DFT results

monoclinic Hg2As3Br [C2/c]; r2SCAN+D3; total magnetic moment 0.00 μB/formula unit
LiRhSi4 [I4/mcm]; r²SCAN; total magnetic moment 0.00 μB/formula unit
monoclinic BaCu2ZrSe4 [C2/m]; r2SCAN+rVV10; total magnetic moment 0.00 μB/formula unit
monoclinic Ta8Mo4AsSe23 [Cm]; r2SCAN+rVV10 (remark: the magnetic order is undecided); total magnetic moment 0.77 μB/formula unit
orthorhombic FeCoB [Pmma]; r²SCAN; total magnetic moment 4.0 μB/formula unit
orthorhombic MnB [Cmcm]; PBEsol+SOC; total magnetic moment 1.75 μB/formula unit
tetragonal V2MoPd9 [P4/mmm]; r²SCAN; total magnetic moment 0.00 μB/formula unit
monoclinic Cs3Y2NpTe6 [C2/m]; r2SCAN+rVV10; total magnetic moment 0.00 μB/formula unit
hexagonal YGe2N3 [P6_322]; r²SCAN; total magnetic moment 0.00 μB/formula unit
orthorhombic BaSr2In [Immm]; r²SCAN; total magnetic moment 0.8 μB/formula unit
RhCo2 [Immm]; GGA-PBE (remark: another spin order may be lower); total magnetic moment 4.29 μB/formula unit
trigonal ZnInHfN3 [P3m1]; r²SCAN; total magnetic moment 0.00 μB/formula unit
Ca6Ti3Ta5N14 [P2/m]; r²SCAN; total magnetic moment 0.00 μB/formula unit
orthorhombic Sc5Hf5Sn6 [Amm2]; r²SCAN; total magnetic moment 0.00 μB/formula unit
tetragonal CsAcNb2O7 [P4/mmm]; HSE; total magnetic moment 0.00 μB/formula unit
CaZn2P2 [P-3m1]; r²SCAN; total magnetic moment 0.00 μB/formula unit
tetragonal RbCuO [I4/mmm]; GGA-PBE; total magnetic moment 0.00 μB/formula unit
Heusler Co2MnGe; GGA-PBE; total magnetic moment 5.00 μB/formula unit
orthorhombic Lu2Ti2O5Se2 [Cmmm]; r²SCAN; total magnetic moment 0.00 μB/formula unit
orthorhombic CrVO5 [Pnma]; r2SCAN+U; total magnetic moment 0.00 μB/formula unit
tetragonal HgZn4Si5As10 [I-4]; r2SCANh; total magnetic moment 0.00 μB/formula unit
L12 Fe3Ga [Pm-3m]; r²SCAN; total magnetic moment 7.27 μB/formula unit
tetragonal KBaRuH7 [P-42_1m]; r²SCAN; total magnetic moment 0.00 μB/formula unit
orthorhombic Co5RuGe2Si [Amm2]; HISS (remark: another spin order may be lower); total magnetic moment 8.5 μB/formula unit
NaLaRu2O6 [P4/mmm]; SCAN (remark: another spin order may be lower); total magnetic moment 4.00 μB/formula unit
orthorhombic Sr3CaCu4O8 [Pmmm]; r²SCAN; total magnetic moment 0.00 μB/formula unit
B2 CoFe; MS2; total magnetic moment 4.69 μB/formula unit
L10 NiFe [P4/mmm]; GGA-PBEsol; total magnetic moment 3.20 μB/formula unit
CuMg2InS4 [I-42m]; r²SCAN; total magnetic moment 0.00 μB/formula unit
UCu2P2O10 [C2/m]; HLE17; total magnetic moment 0.00 μB/formula unit
monoclinic Mg3HfMn2N6 [C2/m]; WC (remark: not the ground state); total magnetic moment 6.0 μB/formula unit
NdRhCl [R-3m]; rev-vdW-DF2 (remark: 4f moments left out); total magnetic moment 0.00 μB/formula unit